DFT results

Ba6 O8 Ti1 (space group Fm-3m)
functional: DFT-PBEsol
Poisson's ratio (Hill average): 0.281
longitudinal speed of sound in a polycrystal: 5.017 km/s
transverse speed of sound in a polycrystal: 2.767 km/s
elastic Debye temperature: 340.6 K

Fe1 Ni5 (space group Cmmm)
functional: MACE-MPA-0 (machine-learned potential)
remark: without LO-TO splitting
highest zone-center phonon frequency: 263 cm⁻¹

Ga2 Sb1 Sc5 (space group I4/mcm)
functional: DFT (r2SCAN)
electrons per atom (filled shells, Sb 5s): 1.5
band centre from the Fermi level (filled shells, Sb 5s): -10.21 eV
electrons per atom (filled shells, Sb 5p): 4.0
band centre from the Fermi level (filled shells, Sb 5p): -3.44 eV

Be2 Se5 Sn1 Zn2 (space group Imm2)
functional: mBJ
hole mass (harmonic mean over directions): 0.819 m_e